Computed values

Cd2SnSiP4 (I-4), temperature: 300, mass of: Cd, mass: 200.6
functional: Boltzmann equation in r²SCAN, with Cd's mass set to 200.6
share of the lattice thermal conductivity that is tunnelling between modes at 300 K by the Boltzmann equation in r2SCAN, with one element's mass changed: 0.40 %
share of the heat-carrying phonons' scattering that is by four-phonon collisions at 300 K by the Boltzmann equation in r2SCAN, with one element's mass changed: 12.5 %
free path beyond which half of the heat is carried at 300 K by the Boltzmann equation in r2SCAN, with one element's mass changed: 444.6 nm
lattice thermal conductivity along a at 300 K by the Boltzmann equation in r2SCAN, with one element's mass changed: 9.82 W/(m K)
lattice thermal conductivity along b at 300 K by the Boltzmann equation in r2SCAN, with one element's mass changed: 9.82 W/(m K)
lattice thermal conductivity along c at 300 K by the Boltzmann equation in r2SCAN, with one element's mass changed: 8.49 W/(m K)